A P(S) center in tetragonal AgCuGaAlS4 [I-4] was studied in r2SCAN+rVV10, against HSE06's band edges, where its energy of the defect's acceptor level (E_VBM = 0) equals 1.22 eV and its trap depth of the deepest defect level, relative to the nearest band edge equals 1.22 eV.

hexagonal Zr-Nb-Ir compound Zr3Nb2Ir3 [P6_3/mcm] was studied in r²SCAN, where its main component V_zz of the EFG tensor at Zr equals -3.28 ×10²¹ V/m², its asymmetry parameter η of the Zr EFG tensor equals 0.69, its magnitude of e²qQ/h at the Zr site equals 14.0 MHz, its highest Zr NQR frequency equals 3.89 MHz, its main component V_zz of the EFG tensor at Nb equals 6.43 ×10²¹ V/m² and its asymmetry parameter η of the Nb EFG tensor equals 0.00.

Within PBEsol, rhombohedral LiIr2AgO6 (lithium iridium silver oxide) [R3] (-1% [11-20] uniaxial strain) is found to have a mean lateral strain ε_lat of 0.438 %.

Sr2ZnPtO6 [I4/m] was studied in r²SCAN, where its position of the reflectivity dip equals 570 nm and its R at the reflectance dip equals 10 %.

tetragonal La-Al-Sn compound LaAlSn [I4_1md] was studied in r²SCAN, where its magnitude of e²qQ/h at the Al site equals 2.35 MHz, its highest Al NQR frequency equals 0.699 MHz, its main component V_zz of the EFG tensor at Sn equals -5.35 ×10²¹ V/m² and its asymmetry parameter η of the Sn EFG tensor equals 0.16.

Within WC, rhombohedral ordered Mg0.25Cd0.5Zn0.25Te [R3m] is found to have an atomic volume of 32.8 A^3/atom.

A N(Te) center in 2H-WTe2 [P6_3/mmc] (optimal growth conditions for forming the defect) was studied in r2SCAN+rVV10 with HSE06 band edges, where its formation energy (charge 0, Fermi level at VBM) equals 1.55 eV and its formation energy (charge -1, Fermi level at VBM) equals 2.02 eV.

B2AsP [Cm] was studied in LDA, where its enthalpy of mixing ΔH_mix from the P63mc end members BP and BAs equals 15.55 meV per atom.

Within r2SCAN+rVV10, tetragonal KPuSe4 (potassium plutonium selenide) [P4/nbm] is found to have an electron band mass of 6.00 mₑ.

monoclinic Ca4LuO(BO3)3 [Cm] was studied in r²SCAN (remark: signs depend on the cell's orientation), where its piezoelectric constant d11 equals 0.9 pC/N, its piezoelectric constant d12 equals 3.2 pC/N, its piezoelectric constant d13 equals -3.2 pC/N, its piezoelectric constant d15 equals 4.0 pC/N, its piezoelectric constant d24 equals 6.0 pC/N and its piezoelectric constant d26 equals 9.0 pC/N.

Within r2SCAN+U, orthorhombic CsGdMnO3 (cesium gadolinium manganese oxide) [Cmcm] is found to have a m_h* (∥ a) of 4.7 mₑ and an effective mass of holes in the c direction of 9.5 mₑ.

orthorhombic SrTbAuTe3 (strontium terbium gold telluride) [Cmcm] was studied in r2SCAN+rVV10 shifted to the HSE06 gap, where its real part of the refractive index for E ∥ a at 589 nm equals 3.45, its index of refraction along b at a wavelength of 589 nm equals 3.53 and its c-axis refractive index at 589 nm equals 3.57.